Calculated properties

Within MACE-MPA-0+D3(BJ) (machine-learned potential), Ba2SrIn2As3P [Cm] is found to have a shear modulus (Hill average) of 21.57 GPa, a Young's modulus (Hill average) of 55.37 GPa, a highest zone-centre vibration of the computed cell of 227.5 cm⁻¹, an energy of mixing from Ba2SrIn2As4 and Ba2SrIn2P4 in the C2/m structure of 6.434 meV/atom, a Poisson's ratio (Hill average) of 0.283 and a longitudinal speed of sound in a polycrystal of 3.646 km/s.
Y4AsN2Se [P2/m] was studied in DFT (PBEsol), where its formation energy equals -1.69 eV per atom.
V3AlC2 [P63/mmc] was studied in r2SCAN meta-GGA, where its shear modulus equals 163 GPa and its Young's modulus equals 389 GPa.
Within r2SCAN meta-GGA, La3RhIn3Si2 [P-62m] is found to have a nearest neighbours (Rh–In) of 2.87 Å, a nearest neighbours (In–Si) of 2.91 Å and a nearest neighbours (La–Rh) of 3.03 Å.
Y10Si3Sb3 [P-62m] was studied in r2SCAN meta-GGA, where its volume equals 26.2 Å³ per atom.
Within r2SCAN meta-GGA, Ir4GaAl3 [P4/mmm] (remark: metallic, and in good metals electrons carry most of the heat) is found to have a bulk over shear modulus of 2.35, a longitudinal sound speed of 5.28 km/s, a transverse sound speed of 2.75 km/s, a mean sound speed of 3.08 km/s, a Debye temperature of 385 K and a minimum lattice thermal conductivity of 1.1 W/(m K).
Within r²SCAN+rVV10, Ba2AuBi3 [Pmm2] is found to have a mean Bader basin volume (Ba) of 30.2 Å³, a mean Bader basin volume (Au) of 33.9 Å³ and a mean Bader basin volume (Bi) of 40.9 Å³.
Within r²SCAN+rVV10, SrSe2 [I4/mcm] (T/K = 600) is found to have a lattice thermal conductivity of 1.6 W/(m K), an isotopically pure lattice thermal conductivity of 1.6 W/(m K), a lattice thermal conductivity in 100 nm grains of 1.4 W/(m K), a lattice thermal diffusivity of 1.1 mm²/s, an isochoric heat capacity of 1.50 MJ/(m³ K) and a heat capacity weighted anharmonic linewidth percent of frequency of 4.6.